Computed values

crystal & symmetry & functional & result \\
\hline
CaMg2SbAs & P3m1 & r2SCAN+rVV10 & root-mean-square displacement of arsenic along the c axis at 298 K 0.092 Å; root-mean-square displacement of arsenic perpendicular to the c axis at 298 K 0.090 Å \\
MoF5 & Pbcm & r2SCAN+U+rVV10 & Mo a-axis RMS displacement at 298 K 0.148 Å; RMS atomic displacement (Mo, b axis, 298 K) 0.135 Å; root-mean-square displacement of molybdenum along the c axis at 298 K 0.134 Å; F a-axis RMS displacement at 298 K 0.201 Å; RMS atomic displacement (F, b axis, 298 K) 0.193 Å; root-mean-square displacement of fluorine along the c axis at 298 K 0.175 Å \\